Within HSE06, Sr2La2MgTi3O12 (P1) (carriers: electrons) (remark: or more) is found to have a m_e* (HSE06, heaviest direction) of 50 mₑ.